Simulation summary

We ran r2SCAN+rVV10 on the bct In(101)/hexagonal LaCu₂(101̄1) interface and found that its work of separation is 1.96 J m-2, its shortest interatomic distance across the interface is 2.63 Å and its Φ(In) − Φ(LaCu₂) is 0.87 eV.
We ran DFT-r2SCAN on Y₂Ru₃RhSi₄ (P4̄m2, tetragonal) and found that its number of electrons in occupied 4d states per Y atom is 2.0, its normalized first moment of the occupied Y 4d projected density of states about E_F is -2.79 eV, its number of electrons in occupied 4d states per Ru atom is 7.5, its normalized first moment of the occupied Ru 4d projected density of states about E_F is -2.57 eV, its number of electrons in occupied 4d states per Rh atom is 8.4 and its normalized first moment of the occupied Rh 4d projected density of states about E_F is -3.31 eV.
When a chromium-for-tantalum substitution (Cr_Ta) in orthorhombic Ta₃N₅ (on the 8f position with (x, y, z) = (0, 0.13, 0.56)) is calculated with r2SCAN with HSE06 band edges, the donor level (+1/0) above E_v is 0.78 eV, the donor level (+1/0) below E_c is 1.46 eV, the acceptor level (0/-1) above E_v is 1.00 eV, the acceptor level (0/-1) below E_c is 1.24 eV, the double acceptor level (-1/-2) above E_v is 1.30 eV and the double acceptor level (-1/-2) below E_c is 0.94 eV.
We ran r2SCAN+U+rVV10 on V₂OF₇ (Cm, monoclinic) and found that its C46 is 1.2 GPa.
When HfAgNiCu (Pmmm, orthorhombic) (with the lattice vectors of HfRhNiCu) is calculated with r2SCAN+rVV10, the magnetic moment per atom is 0.00 Bohr magnetons per atom.
When ScAg8Zn2 (C2/m) is calculated with DFT-r2SCAN, the interband part of Im ε(ω) at a photon energy of 0.5 eV is 78, the interband part of Im ε(ω) at a photon energy of 0.75 eV is 58, the interband part of Im ε(ω) at a photon energy of 1 eV is 54, the interband part of Im ε(ω) at a photon energy of 1.25 eV is 45, the interband part of Im ε(ω) at a photon energy of 1.5 eV is 36 and the interband part of Im ε(ω) at a photon energy of 2 eV is 19.
When CuInHfS₄ (Imma, orthorhombic) is calculated with r2SCAN shifted to the HSE06 gap, the calculated excess of the optical onset over the energy gap is 0.12 eV, the photon energy at which the direct absorption coefficient reaches 10 μm⁻¹ is 2.44 eV, the direct absorption coefficient at 589 nm is 8.0 per μm and the theoretical maximum power conversion efficiency of a 0.5 μm thick solar cell from direct absorption is 29.8 %.
When the (101̄0) Zr₆PdSe₂ surface (P6̄2m, hexagonal) (6.4 Å thick film) is calculated with PET-MAD-S 1.6 (machine-learned potential), the surface energy is 1.30 J m-2.